Calculated properties

Formula & Space group & Theory & Remark & Result \\
\hline
Ge3CSi12 & I-4m2, tetragonal & GFN1-xTB (tight binding) & - & cell volume V (32 atoms) 665.4 Å³; volume per atom 20.79 Å³ \\
AlIn3N4 & Imm2, orthorhombic & GFN1-xTB (tight binding) & doubtful: it relaxed to a cell whose proportions differ from the given one's by over 8% & cell volume V (16 atoms) 241.3 Å³ \\
CsIO3 & Pmn2_1, orthorhombic & DFT (r2SCAN) & - & cell volume V 204.7 Å³; number of atoms in the cell 10 \\
Mg2Cd3Se5 & I-4m2 & r2SCAN+rVV10 & - & cell volume V 548.2 Å³; number of formula units Z 2 \\
In2GaBSb4 & Pmm2 & DFT (LDA) & - & cell volume V (Z = 1) 220.0 Å³; volume per atom 27.50 Å³ \\
Sm2O2(CN2) & P-3m1 & DFT (r2SCAN) & - & cell volume V (7 atoms) 105.1 Å³; volume per atom 15.02 Å³ \\
ZrTaO4 & P2_1/c, monoclinic & DFT (r2SCAN) & - & cell volume V (Z = 2) 147.9 Å³ \\
YZr2Sn & I4/mmm & DFT (r2SCAN) & - & cell volume V 194.6 Å³; number of formula units Z 2 \\